Calculated properties

Crystal & Symmetry & Case & Theory & Remark & Surface energy [J/m²] \\
\hline
(001)-oriented Pb$_4$CdS$_5$ surface & I4/m & film thickness 11.7 Å & HSE06 hybrid DFT & - & 0.12 \\
(10$\bar{1}$2)-oriented Bi$_4$GeSe$_7$ surface & P$\bar{3}$m1 & - & r²SCAN+D4 & - & 0.43 \\
(010)-oriented YPt$_2$In surface & P2$_1$/m & film thickness 8.7 Å & r²SCAN+SOC & doubtful: it includes the strain energy of another functional's geometry & 1.42 \\
Ta2NbRu & Fm-3m & (211) surface & r2SCAN meta-GGA & - & 2.96 \\
(11$\bar{2}$1)-oriented Sc$_3$Ni$_2$Zn$_3$ surface & P$\bar{6}$2m & treated as non-magnetic & r2SCAN meta-GGA & - & 1.36 \\
(010)-oriented Al$_6$Sb$_4$Te$_3$ surface & Cc & - & r²SCAN+rVV10 & - & 0.41 \\
argutite (GeO$_2$) & - & (100) face, film thickness 6.6 Å & r2SCAN meta-GGA & - & 1.22 \\
(100)-oriented Cs$_4$Si$_4$Te$_3$Se$_7$ surface & Cc & - & r²SCAN+rVV10 & - & 0.17 \\
(010)-oriented CsKTe$_3$ surface & Cmc2$_1$ & - & r2SCAN meta-GGA & - & 0.17 \\
(111)-oriented AlIrTeO$_6$ surface & P4$_2$nm & - & r2SCAN meta-GGA & may be polar & 1.48 \\
(010)-oriented Ni$_7$PdSi$_8$ surface & P$\bar{1}$ & treated as non-magnetic & r2SCAN meta-GGA & - & 1.81 \\
(100)-oriented AuAg$_2$ surface & Immm & film thickness 10.0 Å & SevenNet-0 (machine-learned potential) & - & 0.84 \\